DFT results

tetragonal Nb2Co2Al [P4/mbm]
functional: r²SCAN
plasma frequency: 2.79 eV
square root of the mean-square Fermi velocity: 2.94 ×10⁵ m/s
resistivity–mean free path product (ρλ): 19.6 ×10⁻¹⁶ Ω m²
minimum plasma frequency: 2.62 eV
largest principal plasma frequency: 3.10 eV
figure of merit ρλ along the optimal transport axis: 15.5 ×10⁻¹⁶ Ω m²

tetragonal Tl2AlGaSe4 [I-42m]
functional: MACE-MPA-0 (machine-learned potential)
ΔH_f: -0.67 eV atom⁻¹

trigonal SrCaAu2Ga2 [P-3m1]
functional: SevenNet-0 (machine-learned potential)
mean atomic volume: 23.9 Å³ per atom

tetragonal HgZn3O4 [P-4m2]
functional: vdW-DF2
wavenumber of the lowest-lying optical phonon at the Brillouin zone centre (negative if imaginary): 24.29 cm⁻¹

Ca2AlF8 [C2/m]
functional: r²SCAN
phonon free energy F_ph(50 K): 53 meV per atom
phonon free energy F_ph(100 K): 52 meV per atom
phonon free energy F_ph(200 K): 41 meV per atom
phonon free energy F_ph(298 K): 21 meV per atom
phonon free energy F_ph(600 K): -77 meV per atom
phonon free energy F_ph(1000 K): -264 meV per atom

rhombohedral InGa4PSb4 [R3m], (11-20) face, 6.4 Å thick
functional: r²SCAN
γ_surf: 0.51 J/m²

tetragonal Ti2Ni2Cu2InGa [P-4m2]
functional: r²SCAN
absorption cross section per unit volume of a small sphere in water from 400 to 700 nm: 11 μm²/μm³
absorption cross section per unit volume of a small sphere in water from 700 to 1350 nm: 5.9 μm²/μm³

Ti4Al3, (0001) film, about 11 Å thick, with Si for the outermost Al
functional: r²SCAN
remark: doubtful: the cells may be in different spin or electronic states, so their differences needn't come from the stated change
DOS within ~0.2 eV of E_F: 0.658 states/eV per atom